First-principles data

LaTa7O19 (P-6c2), (0001) surface, ending in half a plane of O over O, from the bulk band edges
functional: DFT-HSE06
surface electron affinity: 5.39 eV

CaIr3RhSr (R-3m, no. 166), R-3m chemical order, 25% hetero-pairs
functional: DFT-PBEsol
formation enthalpy: -0.32 eV/atom

beta-Zn2P2O7 (C2/m), interstitial O
functional: DD-RSH-CAM
remark: further charges may be stable
transition level (0/2-) above Ev: 3.86 eV
transition level (0/2-) below Ec: 4.39 eV

AlAs5BGa3 (Imm2, no. 44), (100) face, 3.8 Å thick
functional: DFT-PBEsol
surface electron affinity: 3.90 eV